Simulation summary

| Crystal | Space group | System | Theory | Remark | Result |
|---|---|---|---|---|---|
| zinc blende gallium arsenide | No. 216 | oxygen on the arsenic site adjacent to oxygen on the arsenic site | HSE06 | the host may rearrange around O_As–O_As(0) | (0/2+) transition level above the valence band 0.26 eV; (0/2+) transition level below the conduction band 1.08 eV |
| rutile germanium dioxide | - | lithium interstitial | HSE06 | - | (0/+) donor level above the valence band 3.71 eV; (0/+) donor level below the conduction band 0.02 eV |
| ordered Hg0.25Zn0.75Se | No. 31 | selenium-on-zinc antisite defect, 2a site at (0, 0.83, 0.49) | HSE06 | - | (+/2+) double donor level above the valence band 0.24 eV; (+/2+) double donor level below the conduction band 1.45 eV; (0/+) donor level above the valence band 0.44 eV; (0/+) donor level below the conduction band 1.26 eV; (2-/0) transition level above the valence band 1.48 eV; (2-/0) transition level below the conduction band 0.21 eV |
| amorphous HfO2 | - | Ce on Hf's site, mean over sites | HSE06 | this method failed its lab check; a learned potential made the glass; the carrier often lies away from the defect | (0/+) donor level above the valence band 0.88 eV; (0/+) donor level below the conduction band 4.74 eV |
| Bi2AsS2 | No. 12 | phosphorus on the sulfur site, 4i site at (0.47, 0, 0.76) | r2SCAN+rVV10 with HSE06 band edges | - | (-/0) acceptor level above the valence band 0.00 eV; (-/0) acceptor level below the conduction band 0.67 eV |
| SrCuSeF | P4/nmm | Se vacancy | r2SCAN with HSE06 band edges | further charges may be stable | (0/2+) transition level above the valence band 0.41 eV; (0/2+) transition level below the conduction band 2.08 eV; (-/0) acceptor level above the valence band 2.39 eV; (-/0) acceptor level below the conduction band 0.10 eV |
| IGZO | No. 10 | gallium vacancy adjacent to nitrogen on the oxygen site, ordered alloy | HSE06 | the host may rearrange around N_O–v_Ga(+1); the host may rearrange around N_O–v_Ga(0) | (0/+) donor level above the valence band 2.35 eV; (0/+) donor level below the conduction band 0.64 eV |
| PdBaTeO6 | No. 149 | nitrogen on the oxygen site | r2SCAN with HSE06 band edges | - | (-/0) acceptor level above the valence band 2.56 eV; (-/0) acceptor level below the conduction band 0.76 eV |
| silicon carbide | No. 156 | native carbon interstitial | HSE06 | - | (+/2+) double donor level above the valence band 0.72 eV; (+/2+) double donor level below the conduction band 1.91 eV; (0/+) donor level above the valence band 1.50 eV; (0/+) donor level below the conduction band 1.13 eV; (-/0) acceptor level above the valence band 2.46 eV; (-/0) acceptor level below the conduction band 0.18 eV |
| Zn4Cu2Sr9O14 | No. 12 | aluminum on the zinc site, 4i site at (0.39, 0, 0.8) | DD-RSH-CAM | - | (-/+) transition level above the valence band 4.23 eV; (-/+) transition level below the conduction band 0.57 eV |
| lanthanum calcium oxyborate | No. 8 | native oxygen interstitial | r2SCAN with HSE06 band edges | - | (0/+) donor level above the valence band 0.64 eV; (0/+) donor level below the conduction band 5.42 eV; (2-/0) transition level above the valence band 2.36 eV; (2-/0) transition level below the conduction band 3.70 eV |
| ZrCuSiAs-type ZnLaAsO | - | lanthanum vacancy | r2SCAN with HSE06 band edges | - | (-/0) acceptor level above the valence band 0.01 eV; (-/0) acceptor level below the conduction band 1.29 eV; (2-/-) double acceptor level above the valence band 0.06 eV; (2-/-) double acceptor level below the conduction band 1.25 eV; (3-/2-) triple acceptor level above the valence band 0.14 eV; (3-/2-) triple acceptor level below the conduction band 1.17 eV |